DFT results

- intermetallic YMgNi (C2/m): r²SCAN second-order elastic constant C11 85.9 GPa, second-order elastic constant C12 56.6 GPa, second-order elastic constant C13 44.8 GPa, second-order elastic constant C22 85.8 GPa, second-order elastic constant C23 63.6 GPa, second-order elastic constant C33 81.2 GPa
- YRhWO6 (yttrium rhodium tungsten oxide) (Pna21): r²SCAN net magnetic moment μ 0.00 μB/atom
- cubic MgS(100) covered by pyrite-type PdSb2(110): r2SCAN+rVV10 minimum distance across the interface d_min 2.69 angstrom, interfacial dipole 0.52 eV
- VSnO4 (vanadium tin oxide) (Cmmm): r2SCAN+D3(BJ)-ATM net magnetic moment μ 0.17 μB/atom
- Mo2Se3Te, neutral Se-on-Te antisite in a sheet, 36-atom cell: HSE (remark: doubtful) electron affinity 3.96 eV
- C11H10N4O (Aea2): r2SCAN+SOC spin-orbit-induced spin splitting in the valence band 0.00 meV, spin splitting of the conduction band 0.00 meV
- Fe2PuCl8 (iron plutonium chloride) (C2/m): r2SCAN+U+rVV10 unsigned on-site spin magnetic moment (Fe, w/ SOC) 3.49 μ_B, unsigned on-site spin magnetic moment (Pu, w/ SOC) 3.98 μ_B
- Y8MgC4 (yttrium magnesium carbide) (C2/m): r²SCAN 4d orbital population per Y atom (occupied states) 1.9, 2p orbital population per C atom (occupied states) 3.4, mean energy of the filled carbon 2p states measured from the Fermi level -2.01 eV